According to r²SCAN+rVV10, Fr2Sr2BiAs (Pmma) has a volume of the conventional unit cell of 549.5 Å³ and a number of atoms in the cell of 12.

According to DFT (r2SCAN), MoCaSrO5 (Pna21) has a volume of the conventional unit cell of 416.0 Å³ and a number of formula units Z of 4.

According to r²SCAN+U, Cr2O3F (Pc) has a volume of the conventional unit cell of 118.1 Å³ and a number of atoms in the cell of 12.

At the HSE06+D3(BJ) level, BiSb3S4Te2 (Cm) shows a volume of the conventional unit cell of 515.0 Å³ and a number of atoms in the cell of 20.

According to r²SCAN+rVV10, RuNbCrSe6 (P-1) has a volume of the conventional unit cell of 383.6 Å³, a number of formula units Z of 2 and a volume per atom of 21.31 Å³.

According to DFT (r2SCAN), NbBi3O7 (C2221) has a volume of the conventional unit cell (Z = 4) of 654.7 Å³.

At the DFT (r2SCAN) level, Cu3Sr2O4Cl2 (I4/mmm) shows a volume of the conventional unit cell (Z = 2) of 378.0 Å³.

At the SevenNet-0 (machine-learned potential) level, PdSrSiGe2 (Fmm2) shows a volume of the conventional unit cell of 405.3 Å³, a number of atoms in the cell of 20 and a volume per atom of 20.27 Å³.